- cubic Pa₃C₄ in I-43d: r²SCAN cell volume per atom 14.8 A^3/atom
- Na2HgPb in F-43m: r²SCAN with spin–orbit coupling (remark: The undoped crystal's own electrons and holes change the coefficient by 10 μV/K or more up to 10²⁰ per cm³ at 300 K, up to 10²¹ at 600 K and up to 10²¹ at 900 K, and the second set's often at heavier doping and lower temperature too. Those values, of which some even have their sign reversed, hang on the overlap, and on giving electrons and holes the same relaxation time. r2SCAN can close a real gap. HSE06 gives these bands no gap) ni at room temperature 3.9e+20 cm⁻³, ni at 600 K 4.2e+20 cm⁻³, ni at 900 K 4.6e+20 cm⁻³
- β-gallium sesquioxide in C2/m, Ti_Ga-N_O: HSE06 Eb (N_O[+] + Ti_Ga[+] ⇌ (N_O–Ti_Ga)[2+], energy cost of separating the pair) -0.40 eV, Eb (N_O[0] + Ti_Ga[+] ⇌ (N_O–Ti_Ga)[+], energy cost of separating the pair) -0.17 eV, Eb (N_O[-] + Ti_Ga[+] ⇌ (N_O–Ti_Ga)[0], energy cost of separating the pair) 0.55 eV
- Y6CrGe2S14 in P1: r²SCAN second-order elastic constant C24 -0.2 GPa, second-order elastic constant C25 3.0 GPa, second-order elastic constant C26 -1.9 GPa, second-order elastic constant C34 0.5 GPa, second-order elastic constant C35 -1.9 GPa, second-order elastic constant C36 1.0 GPa
- monoclinic LaSb₃S₆ in P2₁/m: r²SCAN+rVV10 modulus of rigidity (G) 17.9 GPa, E-modulus 45.5 GPa, ν 0.27, density ρ 4.52 g cm⁻³, bulk modulus B 30.3 GPa, elastic anisotropy index Aᵁ 1.5
- Ti3Ir2CuGaAl2 in Amm2: PBEsol wavenumber of the lowest-lying optical phonon at the Brillouin zone centre (negative if imaginary) 91.79 cm^-1
- triclinic Ge₂Te₃ in P1: r²SCAN bulk elastic modulus 9 GPa
- Na2CaZrSi2O7F2 in P21/c, Si vacancy, site 4e at 0.35 0.62 0.83: r²SCAN with HSE06 band edges (remark: further charges may be stable) emission linewidth at room temperature for electron capture by the -3 charge state 0.81 eV
- Mg4MnRh6P6 in Im-3m: r²SCAN magnetization M 0.00 μB/atom
- Ti₃O(0001) [P-31c] on top of Mg₃Sb₂(0001) [P-3m1]: r²SCAN+rVV10 (remark: this method failed a lab check: work of separation) interfacial work of separation 2.16 J/m²
- trigonal ordered Sn₁.₅Si₁.₅Pb in P3m1, under 2 GPa pressure: r²SCAN ΔV/V -3.666 %
- tetragonal RuS (ruthenium monosulfide) in P4/nmm: r²SCAN+rVV10 4d-projected electron count per Ru site in the occupied bands 7.2, normalized first moment of the occupied Ru 4d projected density of states about EF -2.95 eV, 3p-projected electron count per S site in the occupied bands 4.1, normalized first moment of the occupied S 3p projected density of states about EF -5.47 eV
- amorphous Co77Ta15Cr8: r²SCAN (remark: a learned potential made the glass; some cells are partly ordered) harmonic lattice specific heat CV at 500 K 0.316 J/(g K), harmonic lattice specific heat CV at 600 K 0.319 J/(g K)
- tetragonal Pd₇SbP₂ in I4/mmm: r²SCAN orbital-resolved DOS at EF for Pd 4d (eV⁻¹ per Pd atom) 0.37, orbital-resolved DOS at EF for Sb 5s (eV⁻¹ per Sb atom) 0.13, orbital-resolved DOS at EF for Sb 5p (eV⁻¹ per Sb atom) 0.50, orbital-resolved DOS at EF for P 3p (eV⁻¹ per P atom) 0.51
- Bi2MgTe4 in R-3m: HSE06 with spin–orbit coupling intrinsic Seebeck coefficient along the a axis at room temperature -343 μV K⁻¹, intrinsic Seebeck coefficient along the a axis at 600 K -164 μV K⁻¹, intrinsic Seebeck coefficient along the a axis at 900 K -102 μV K⁻¹, intrinsic Seebeck coefficient along the c axis at room temperature 380 μV K⁻¹, intrinsic Seebeck coefficient along the c axis at 600 K 310 μV K⁻¹, intrinsic Seebeck coefficient along the c axis at 900 K 302 μV K⁻¹
- Ru5Ni3 in P-6m2, (11-20) surface, 4.0 Å film: HSE06 (remark: doubtful: it includes the strain energy of another functional's geometry) surface formation energy 2.92 J/m²
- hexagonal LiMg₂RuH₇ in P6₃/mmc, Ruᵢ: r²SCAN with HSE06 band edges zero-phonon line for hole capture in charge state +1 2.79 eV, relaxation energy for hole capture in charge state +1 0.77 eV, mean phonon energy ħω for hole capture at q = +1 132 meV, classical barrier height Eb for nonradiative h⁺ capture at q = +1 1.33 eV, free-to-bound emission peak (radiative hole capture, initial q = +1) 2.02 eV, FWHM at room temperature of the luminescence from hole capture by a centre of charge +1 0.75 eV
- orthorhombic Sr₃ScP₃ in Pnma: r²SCAN+rVV10 shifted to the HSE06 gap refractive index in the long-wavelength limit 2.69, high-frequency dielectric constant ε∞ 7.26, refractive index at a wavelength of 589 nm 3.34, optical birefringence (λ → ∞) 0.076, optical birefringence at 589 nm 0.211, photon energy at which the direct absorption coefficient reaches 1 μm⁻¹ 2.11 eV
- cubic Ba₂SrSeO₆ in Fm-3m: diffusion Monte Carlo on cohesion (with LDA's fixed nodes, against r²SCAN+rVV10) diffusion Monte Carlo correction to the cohesive energy -0.36 eV atom⁻¹
- orthorhombic RhIr₂Pt in Pmm2: r²SCAN D(EF) 0.99 per eV per atom
- tetragonal Cu₂SnSiAs₄ in I-4: r²SCAN reflectivity for light of wavelength 450 nm 31 %, reflectivity for light of wavelength 550 nm 26 %, reflectivity for light of wavelength 633 nm 30 %, reflectivity for light of wavelength 650 nm 30 %
- cubic YSc₇ in Fm-3m: r²SCAN cell volume per atom 26.3 A^3/atom
- Bi(0001) on C(110) (diamond structure): r²SCAN+rVV10 film–substrate separation 1.62 Å
- tetragonal ZrTi₂Zn in P4/mmm: r²SCAN worst-axis resistivity scaling figure of merit ρ0 × λ 25.9 ×10⁻¹⁶ Ω m²